First-principles data

Calculations on MgTbCsTe3 (#63) with r²SCAN+rVV10 (remark: 4f moments left out) yield a magnetic moment of 0.00 μB/formula unit. With r2SCAN, we obtain for MgNi4P2 (P42/mnm) a total magnetic moment of 0.00 μB/formula unit. Calculations on BiTeSe4 (#10) with rev-vdW-DF2 yield a total magnetic moment of 0.00 μB per formula unit. With r²SCAN+rVV10, we obtain for silver fluosilicate (#164) a net moment of 0.00 μB/formula unit. Calculations on Pt3Co (#187) with r2SCAN yield a total magnetic moment per formula unit of 3.22 μB. Calculations on Co9Ta2Zr (#166) with r2SCAN yield a total magnetic moment of 13.20 μB/formula unit. Calculations on InScTeSe (#160) with r2SCAN yield a total spin moment per formula unit of 0.00 μB. Calculations on GaBeAsTe (#156) with r²SCAN+rVV10 yield a net magnetic moment per f.u. of 0.00 Bohr magnetons. With r²SCAN+rVV10, we obtain for IrHCl6 (#12) a net moment per formula unit of 0.00 μB. With r²SCAN+rVV10, we obtain for zircon-type tantalum orthoborate a magnetic moment per formula unit of 0.00 μB. With r2SCAN, we obtain for Ga3Zr5Ac (#191) a magnetic moment of 0.00 μB per formula unit. Calculations on Zr6CrBi2 (P-62m) with r2SCAN yield a total spin moment of 2.83 μB/formula unit.